Calculated properties

[DFT (r2SCAN)] BaZr2As2O [P4/mmm]: Drude plasma frequency = 3.31 eV, Fermi velocity v_F (rms) = 4.94 ×10⁵ m/s, figure of merit ρ_0λ = 23.5 ×10⁻¹⁶ Ω m², ħω_p,min = 2.53 eV, maximum plasma frequency = 3.63 eV, ρ_0λ along the best axis = 19.4 ×10⁻¹⁶ Ω m²
[DFT (r2SCAN)] CaFe₆Ge₆ [No. 191]: Drude plasma frequency = 1.81 eV, Fermi velocity v_F (rms) = 2.66 ×10⁵ m/s, figure of merit ρ_0λ = 41.7 ×10⁻¹⁶ Ω m², ħω_p,min = 1.63 eV, maximum plasma frequency = 1.89 eV, ρ_0λ along the best axis = 39.6 ×10⁻¹⁶ Ω m²
[DFT (r2SCAN)] CaZn2Al [Cmcm]: Drude plasma frequency = 4.88 eV, Fermi velocity v_F (rms) = 7.12 ×10⁵ m/s, figure of merit ρ_0λ = 15.9 ×10⁻¹⁶ Ω m², ħω_p,min = 3.81 eV, maximum plasma frequency = 5.39 eV, ρ_0λ along the best axis = 13.2 ×10⁻¹⁶ Ω m²
[r2SCAN+rVV10] FrPbSb [No. 12]: Drude plasma frequency = 1.08 eV, Fermi velocity v_F (rms) = 3.88 ×10⁵ m/s, figure of merit ρ_0λ = 182 ×10⁻¹⁶ Ω m², ħω_p,min = 0.62 eV, maximum plasma frequency = 1.33 eV, ρ_0λ along the best axis = 125 ×10⁻¹⁶ Ω m²
[DFT (r2SCAN)] Fe3Rh5 [Cmmm]: Drude plasma frequency = 4.41 eV, Fermi velocity v_F (rms) = 3.97 ×10⁵ m/s, figure of merit ρ_0λ = 11.6 ×10⁻¹⁶ Ω m², ħω_p,min = 4.17 eV, maximum plasma frequency = 4.55 eV, ρ_0λ along the best axis = 11.0 ×10⁻¹⁶ Ω m²
[DFT (r2SCAN)] Ti4Se5S [C2/m]: Drude plasma frequency = 2.37 eV, Fermi velocity v_F (rms) = 3.28 ×10⁵ m/s, figure of merit ρ_0λ = 30.7 ×10⁻¹⁶ Ω m², ħω_p,min = 1.26 eV, maximum plasma frequency = 3.34 eV, ρ_0λ along the best axis = 16.4 ×10⁻¹⁶ Ω m²
[DFT (r2SCAN)] ordered Hf₀.₅Ti₀.₅Rh [No. 123]: Drude plasma frequency = 4.68 eV, Fermi velocity v_F (rms) = 3.85 ×10⁵ m/s, figure of merit ρ_0λ = 9.75 ×10⁻¹⁶ Ω m², ħω_p,min = 4.50 eV, maximum plasma frequency = 5.03 eV, ρ_0λ along the best axis = 7.79 ×10⁻¹⁶ Ω m²
[DFT (r2SCAN)] Fe₂Rh₂Pt₅ [No. 69]: Drude plasma frequency = 5.37 eV, Fermi velocity v_F (rms) = 4.75 ×10⁵ m/s, figure of merit ρ_0λ = 9.22 ×10⁻¹⁶ Ω m², ħω_p,min = 4.72 eV, maximum plasma frequency = 5.85 eV, ρ_0λ along the best axis = 7.71 ×10⁻¹⁶ Ω m²
[DFT (r2SCAN)] Ba₂Pd₂Cu [No. 15]: Drude plasma frequency = 2.41 eV, Fermi velocity v_F (rms) = 3.88 ×10⁵ m/s, figure of merit ρ_0λ = 36.0 ×10⁻¹⁶ Ω m², ħω_p,min = 1.93 eV, maximum plasma frequency = 2.97 eV, ρ_0λ along the best axis = 26.5 ×10⁻¹⁶ Ω m²
[DFT (r2SCAN)] Ti₂Rh [No. 139]: Drude plasma frequency = 3.98 eV, Fermi velocity v_F (rms) = 4.79 ×10⁵ m/s, figure of merit ρ_0λ = 15.0 ×10⁻¹⁶ Ω m², ħω_p,min = 3.25 eV, maximum plasma frequency = 4.29 eV, ρ_0λ along the best axis = 13.0 ×10⁻¹⁶ Ω m²
[DFT (r2SCAN)] ScHf₄N₅ [No. 87]: Drude plasma frequency = 7.75 eV, Fermi velocity v_F (rms) = 9.95 ×10⁵ m/s, figure of merit ρ_0λ = 8.49 ×10⁻¹⁶ Ω m², ħω_p,min = 7.48 eV, maximum plasma frequency = 8.27 eV, ρ_0λ along the best axis = 7.58 ×10⁻¹⁶ Ω m²
[r2SCAN+rVV10] YSnBi₂ [No. 123]: Drude plasma frequency = 6.24 eV, Fermi velocity v_F (rms) = 9.47 ×10⁵ m/s, figure of merit ρ_0λ = 12.9 ×10⁻¹⁶ Ω m², ħω_p,min = 5.06 eV, maximum plasma frequency = 8.11 eV, ρ_0λ along the best axis = 8.24 ×10⁻¹⁶ Ω m²
[DFT (r2SCAN)] Sr6NiGa [Amm2]: Drude plasma frequency = 1.55 eV, Fermi velocity v_F (rms) = 2.30 ×10⁵ m/s, figure of merit ρ_0λ = 52.6 ×10⁻¹⁶ Ω m², ħω_p,min = 1.09 eV, maximum plasma frequency = 1.98 eV, ρ_0λ along the best axis = 36.7 ×10⁻¹⁶ Ω m²
[DFT (r2SCAN)] Y₂Rh₅AgB₂ [No. 127]: Drude plasma frequency = 4.10 eV, Fermi velocity v_F (rms) = 4.74 ×10⁵ m/s, figure of merit ρ_0λ = 14.4 ×10⁻¹⁶ Ω m², ħω_p,min = 2.85 eV, maximum plasma frequency = 5.84 eV, ρ_0λ along the best axis = 7.01 ×10⁻¹⁶ Ω m²
[DFT (r2SCAN)] Fe₂Pd₄Cu₃ [No. 12]: Drude plasma frequency = 5.29 eV, Fermi velocity v_F (rms) = 5.81 ×10⁵ m/s, figure of merit ρ_0λ = 12.9 ×10⁻¹⁶ Ω m², ħω_p,min = 4.77 eV, maximum plasma frequency = 5.90 eV, ρ_0λ along the best axis = 10.8 ×10⁻¹⁶ Ω m²
[r2SCAN+rVV10] La₆PdTe₅ [No. 12]: Drude plasma frequency = 1.56 eV, Fermi velocity v_F (rms) = 2.48 ×10⁵ m/s, figure of merit ρ_0λ = 54.0 ×10⁻¹⁶ Ω m², ħω_p,min = 1.43 eV, maximum plasma frequency = 1.67 eV, ρ_0λ along the best axis = 48.0 ×10⁻¹⁶ Ω m²
[DFT (r2SCAN)] Y2TiPt3Ga4 [P-4m2]: Drude plasma frequency = 4.14 eV, Fermi velocity v_F (rms) = 4.37 ×10⁵ m/s, figure of merit ρ_0λ = 13.9 ×10⁻¹⁶ Ω m², ħω_p,min = 3.01 eV, maximum plasma frequency = 4.60 eV, ρ_0λ along the best axis = 11.8 ×10⁻¹⁶ Ω m²
[DFT (r2SCAN)] Cu₅AuZn₇ [No. 44]: Drude plasma frequency = 6.10 eV, Fermi velocity v_F (rms) = 9.01 ×10⁵ m/s, figure of merit ρ_0λ = 12.4 ×10⁻¹⁶ Ω m², ħω_p,min = 5.73 eV, maximum plasma frequency = 6.28 eV, ρ_0λ along the best axis = 11.7 ×10⁻¹⁶ Ω m²
[DFT (r2SCAN)] ZrCo₃Si₂ [No. 191]: Drude plasma frequency = 4.64 eV, Fermi velocity v_F (rms) = 4.91 ×10⁵ m/s, figure of merit ρ_0λ = 11.5 ×10⁻¹⁶ Ω m², ħω_p,min = 2.90 eV, maximum plasma frequency = 6.91 eV, ρ_0λ along the best axis = 5.54 ×10⁻¹⁶ Ω m²
[r2SCAN+rVV10] Sr₃Pa₂PuP₆ [No. 12]: Drude plasma frequency = 1.48 eV, Fermi velocity v_F (rms) = 1.96 ×10⁵ m/s, figure of merit ρ_0λ = 48.8 ×10⁻¹⁶ Ω m², ħω_p,min = 1.32 eV, maximum plasma frequency = 1.66 eV, ρ_0λ along the best axis = 41.1 ×10⁻¹⁶ Ω m²
[DFT (r2SCAN)] La2Pd3CuAs4 [P-4m2]: Drude plasma frequency = 3.51 eV, Fermi velocity v_F (rms) = 5.39 ×10⁵ m/s, figure of merit ρ_0λ = 23.1 ×10⁻¹⁶ Ω m², ħω_p,min = 2.54 eV, maximum plasma frequency = 3.90 eV, ρ_0λ along the best axis = 18.8 ×10⁻¹⁶ Ω m²
[DFT (r2SCAN)] LaAgAuGe₂ [No. 119]: Drude plasma frequency = 4.46 eV, Fermi velocity v_F (rms) = 7.78 ×10⁵ m/s, figure of merit ρ_0λ = 19.9 ×10⁻¹⁶ Ω m²
[DFT (r2SCAN)] Y₃NiGa₃Sn₂ [No. 189]: Drude plasma frequency = 3.50 eV, Fermi velocity v_F (rms) = 4.35 ×10⁵ m/s, figure of merit ρ_0λ = 19.0 ×10⁻¹⁶ Ω m², ħω_p,min = 3.34 eV, maximum plasma frequency = 3.58 eV, ρ_0λ along the best axis = 18.4 ×10⁻¹⁶ Ω m²
[DFT (r2SCAN)] Y₄AuCSb [No. 63]: Drude plasma frequency = 1.33 eV, Fermi velocity v_F (rms) = 2.58 ×10⁵ m/s, figure of merit ρ_0λ = 77.3 ×10⁻¹⁶ Ω m², ħω_p,min = 1.21 eV, maximum plasma frequency = 1.44 eV, ρ_0λ along the best axis = 64.9 ×10⁻¹⁶ Ω m²